Within HSE, tetragonal Hf<sub>3</sub>Y<sub>4</sub> (I4/mmm, #139) (+2% biaxial strain in the (001) plane) is found to have a computed band gap of 0.0 eV.
Within r2SCAN+rVV10, monoclinic ordered Ta<sub>5</sub>Te<sub>2.5</sub>Se<sub>6.5</sub> (Cm, #8) is found to have a bulk modulus of 67 GPa.